We ran r²SCAN on the neodymium rhenium boride Nd₂Re₃B₆ (C2/c) and found that its optical reflectivity R at 450 nm is 46 %, its optical reflectivity R at 550 nm is 48 %, its optical reflectivity R at 633 nm is 50 % and its optical reflectivity R at 650 nm is 50 %.
We ran r²SCAN+rVV10 on Nb5S2 (I4/mmm) and found that its optical reflectivity R at 450 nm is 51 %, its optical reflectivity R at 550 nm is 57 %, its optical reflectivity R at 633 nm is 58 % and its optical reflectivity R at 650 nm is 59 %.
We ran r²SCAN on the Ti-Mo-Ir compound Ti₃MoIr₂ (P4/mmm) and found that its optical reflectivity R at 450 nm is 53 %, its optical reflectivity R at 550 nm is 56 %, its optical reflectivity R at 633 nm is 63 % and its optical reflectivity R at 650 nm is 64 %.
We ran r²SCAN on Ba3Zn4Ga2 (C2/m) and found that its optical reflectivity R at 450 nm is 36 %, its optical reflectivity R at 550 nm is 51 %, its optical reflectivity R at 633 nm is 61 % and its optical reflectivity R at 650 nm is 62 %.